DFT results

- ordered Mg0.25Cd0.75Se [P-43m, no. 215], Se antisite on the Cd site (SeCd): r²SCAN+rVV10 with HSE06 band edges charge-state transition level (2+/1+) referenced to the VBM 0.27 eV, charge-state transition level (2+/1+) under the CBM 1.76 eV, charge-state transition level (1+/0) referenced to the VBM 0.65 eV, charge-state transition level (1+/0) under the CBM 1.39 eV, charge-state transition level (0/1−) referenced to the VBM 1.76 eV, charge-state transition level (0/1−) under the CBM 0.28 eV
- zinc-blende gallium(III) nitride [F-43m, no. 216], substitutional O impurity at the N site (ON): HSE06 (remark: further charges may be stable) charge-state transition level (1+/0) referenced to the VBM 2.98 eV, charge-state transition level (1+/0) under the CBM 0.03 eV [measured: GaN (P63mc): defect level below the conduction band 33.5 meV (single crystal, for O, donor, two-electron PL spectra); GaN (wurtzite, P63mc): defect level below the conduction band 32.3 meV (single crystal, for O, 4.2 K, neutral donor binding energy, O on N site, from hydrogenic fit to measured excitations, two-electron satellite magneto-luminescence)]
- LaSbS2Br2 [P21/c, no. 14], La antisite on the Sb site (LaSb), site 4e at 0.23 0.05 0.96: HSE06 charge-state transition level (2+/0) referenced to the VBM 0.98 eV, charge-state transition level (2+/0) under the CBM 2.00 eV
- TiGeTe6 [C2/m, no. 12], substitutional Sb impurity at the Te site (SbTe), site 4i at 0.09 0 0.12: r²SCAN+rVV10 with HSE06 band edges (remark: further charges may be stable) charge-state transition level (1+/1−) referenced to the VBM 0.20 eV, charge-state transition level (1+/1−) under the CBM 0.36 eV
- Ba2P2Se6 (barium hexaselenodiphosphate(IV)) [P21/c, no. 14], substitutional As impurity at the Se site (AsSe), site 4e at 0.33 0.52 0.26: HSE06 charge-state transition level (2+/1+) referenced to the VBM 0.05 eV, charge-state transition level (2+/1+) under the CBM 3.08 eV, charge-state transition level (1+/0) referenced to the VBM 0.81 eV, charge-state transition level (1+/0) under the CBM 2.32 eV, charge-state transition level (0/1−) referenced to the VBM 1.43 eV, charge-state transition level (0/1−) under the CBM 1.70 eV
- ordered BaHf0.5Ti0.5O3 [P4mm, no. 99], substitutional Al impurity at the Hf site (AlHf): r²SCAN with HSE06 band edges charge-state transition level (0/1−) referenced to the VBM 0.68 eV, charge-state transition level (0/1−) under the CBM 3.37 eV
- BaZnP2O7 (barium zinc diphosphate) [P-1, no. 2], substitutional K impurity at the Ba site (KBa): r²SCAN with HSE06 band edges (remark: further charges may be stable) charge-state transition level (0/1−) referenced to the VBM 1.49 eV, charge-state transition level (0/1−) under the CBM 5.02 eV
- BiIn3Te6 [P21/m], interstitial In: HSE06 charge-state transition level (1+/0) referenced to the VBM 0.24 eV, charge-state transition level (1+/0) under the CBM 0.00 eV
- MgTe [F-43m], F on Te's site: HSE06 (remark: further charges may be stable) charge-state transition level (1+/1−) referenced to the VBM 2.45 eV, charge-state transition level (1+/1−) under the CBM 0.88 eV
- 2H-tungsten disulphide, sulfur divacancy (VS–VS): HSE06 (remark: v_S–v_S(-2) has its parts in two layers) charge-state transition level (1−/2−) referenced to the VBM 1.44 eV, charge-state transition level (1−/2−) under the CBM 0.07 eV
- rock-salt magnesia, vacancy–Na complex (VO–NaMg): HSE06 charge-state transition level (1+/0) referenced to the VBM 3.14 eV, charge-state transition level (1+/0) under the CBM 3.40 eV, charge-state transition level (0/1−) referenced to the VBM 4.44 eV, charge-state transition level (0/1−) under the CBM 2.10 eV
- black elemental phosphorus [Cmce, no. 64], H interstitial (H(i)): HSE06 (remark: further charges may be stable) charge-state transition level (1+/1−) referenced to the VBM 0.39 eV
- h-yttrium indate, native In interstitial (In(i)): r²SCAN with HSE06 band edges (remark: further charges may be stable) charge-state transition level (3+/1+) referenced to the VBM 2.91 eV, charge-state transition level (3+/1+) under the CBM 0.66 eV
- Bi6Ti3TeO18 [P1, no. 1], O-site vacancy (VO), site 1a at 0.39 0.04 0.91: r²SCAN with HSE06 band edges (remark: further charges may be stable) charge-state transition level (2+/0) referenced to the VBM 3.22 eV, charge-state transition level (2+/0) under the CBM 0.53 eV
- Al4B6O15 [R3, no. 146], substitutional N impurity at the O site (NO), site 9b at 0.15 0.12 0.86: r²SCAN with HSE06 band edges (remark: further charges may be stable) charge-state transition level (0/1−) referenced to the VBM 3.41 eV, charge-state transition level (0/1−) under the CBM 4.35 eV
- Ca3ZrSi2O9 [P21/c], P on Si's site, site 4e at 0.4 0.14 0.81: HSE06 (remark: further charges may be stable) charge-state transition level (1+/1−) referenced to the VBM 5.00 eV, charge-state transition level (1+/1−) under the CBM 1.33 eV